{"formula": "zirconyl fluoride", "sg": "Pnna, no. 52", "xc": "r2SCAN", "elastic constant (C11) [GPa]": 47.4, "elastic constant (C12) [GPa]": 12.1, "elastic constant (C13) [GPa]": 41.1, "elastic constant (C22) [GPa]": 38.1, "elastic constant (C23) [GPa]": 31.5, "elastic constant (C33) [GPa]": 76.4}
{"formula": "AuCu2La6", "sg": "Immm, no. 71", "xc": "r2SCAN", "states at the Fermi level [per eV per atom]": 1.01}